rhombohedral ZnMn3O7 (space group R-3, #148); DFT-r2SCAN; volume of the unit cell (hexagonal axes, 66 atoms) 701.6 Å³
LiVO3 (space group P21/c); r²SCAN+U; volume of the unit cell 472.0 Å³; number of formula units Z 8; volume per atom 11.80 Å³
cubic Zr7MnCo12CuSn7 (space group F-43m, #216); DFT-r2SCAN; volume of the unit cell 1818 Å³; number of atoms in the cell 112; volume per atom 16.23 Å³
triclinic Ge5B2O9Te4 (space group P1, #1); DFT-PBE; volume of the unit cell 717.8 Å³; number of formula units Z 1
monoclinic ordered In0.25Al0.5Ga0.25As0.5Sb0.5 (space group Cm, #8); PET-OMat-S (machine-learned potential); volume of the unit cell (16 atoms) 451.0 Å³
PtSe2O6F2 (space group P-3); rev-vdW-DF2; volume of the unit cell (Z = 1) 156.8 Å³
rhombohedral FrScSe2 (space group R-3m, #166); PET-MAD-S 1.6+D3(BJ) (machine-learned potential); volume of the unit cell (hexagonal axes) 358.0 Å³; number of formula units Z 3
Sn5C4Si (space group Cm); optB88-vdW; volume of the unit cell 381.3 Å³; number of formula units Z 2
monoclinic Cu2CdMn(AsO4)2 (space group C2/m, #12); r²SCAN+U; volume of the unit cell (Z = 2) 339.1 Å³
cubic ScPd2 (space group Fd-3m, #227); DFT-r2SCAN (remark: doubtful: two programs disagree under PBEsol); volume of the unit cell (24 atoms) 413.8 Å³
monoclinic InGa3As4 (space group Cm, #8); DFT-PBE; volume of the unit cell 405.1 Å³; number of formula units Z 2
Sn2SeI2 (space group R-3m); rev-vdW-DF2; volume of the unit cell (hexagonal axes, Z = 3) 524.5 Å³; volume per atom 34.97 Å³
orthorhombic VCoNiPt (space group Pmmm, #47); DFT-r2SCAN; volume of the unit cell 49.68 Å³; number of formula units Z 1; volume per atom 12.42 Å³
triclinic CsTa8Te12 (space group P-1, #2); vdW-DF-cx; volume of the unit cell (21 atoms) 723.0 Å³; volume per atom 34.43 Å³
rocksalt ZrN; DFT-PBEsol; volume of the unit cell (Z = 4) 94.97 Å³; volume per atom 11.87 Å³
orthorhombic CaLaCu (space group Cmcm, #63); r²SCAN+rVV10; volume of the unit cell (Z = 4) 365.1 Å³
trigonal MgAu6Zn2 (space group P-3m1, #164); DFT-r2SCAN; volume of the unit cell (Z = 1) 150.2 Å³
monoclinic Cd5Zn3Te8 (space group Cm, #8); MACE-MPA-0+D3(BJ) (machine-learned potential); volume of the unit cell 1040 Å³; number of formula units Z 2; volume per atom 32.50 Å³
triclinic Hg2NiPdS4 (space group P-1, #2); r²SCAN+rVV10; volume of the unit cell (8 atoms) 161.0 Å³
orthorhombic ordered Cd0.5Zn0.5Te0.5S0.5 (space group Pmm2, #25); DFT-HSE06; volume of the unit cell (4 atoms) 108.3 Å³
NiPdPt6Ge4 (space group Pm); optPBE-vdW; volume of the unit cell (Z = 1) 190.8 Å³
orthorhombic Ag2Al6AsP3Te4 (space group Fmm2, #42); DFT-r2SCAN; volume of the unit cell (64 atoms) 1635 Å³
cubic Hf3Ni4Bi4 (space group P-43m, #215); DFT-r2SCAN; volume of the unit cell 233.4 Å³; number of atoms in the cell 11
monoclinic InGaSSe2 (space group Cc, #9); DFT-PBEsol; volume of the unit cell 509.8 Å³; number of formula units Z 4
hexagonal V4ZnPbC2 (space group P-6m2, #187); DFT-PBE; volume of the unit cell (8 atoms) 106.5 Å³
orthorhombic In4NAs3 (space group Pmm2, #25); DFT-PBEsol; volume of the unit cell (8 atoms) 194.9 Å³
tetragonal BaMg2Sb2 (space group I4/mmm, #139); DFT-PBEsol; volume of the unit cell 298.0 Å³; number of atoms in the cell 10
triclinic In4HfSn2O12 (space group P1, #1); DFT-r2SCAN; volume of the unit cell (Z = 1) 231.9 Å³
VNi3 (space group Pmmn); DFT-r2SCAN; volume of the unit cell 86.88 Å³; number of formula units Z 2
HfZrZn (space group P63/mmc); DFT-PBEsol; volume of the unit cell (6 atoms) 113.8 Å³
Ta3VC4 (space group Pm-3m); DFT-PBEsol; volume of the unit cell 84.36 Å³; number of formula units Z 1; volume per atom 10.55 Å³
cubic perovskite LaCoO3; DFT-r2SCAN; volume of the unit cell (5 atoms) 54.45 Å³